Simulation summary

## cadmium zinc oxide (CdZn₃O₄) (Pm)
r2SCAN meta-GGA results
cell volume: 102.5 Å³
number of formula units Z: 1

## WC-type CV
DFT-LDA results
volume of the unit cell: 17.74 Å³
number of formula units Z: 1